DFT results

Zn11GeMo12O48 [C2] was studied in r2SCANh, where its atomic volume equals 10.7 Å3/atom.
Within AM05, GdScO₃ (gadolinium scandate) [Pnma, orthorhombic] (remark: in its own antiferromagnetic order) is found to have a net spin moment of 0.00 μB per atom.
Ba₂Ag₃InGa₄ [P4̄m2, tetragonal] was studied in r2SCAN meta-GGA, where its mean net atomic charge of Ba from Bader analysis equals 1.26 e, its mean net atomic charge of Ag from Bader analysis equals -0.60 e, its mean net atomic charge of In from Bader analysis equals -0.08 e and its mean net atomic charge of Ga from Bader analysis equals -0.16 e.
Cu₅AgAu₄ [Pmmm, orthorhombic] was studied in r2SCAN meta-GGA, where its EFG V_zz (Ag) equals -2.44 ×10²¹ V/m² and its EFG asymmetry parameter η at the Ag site equals 0.04.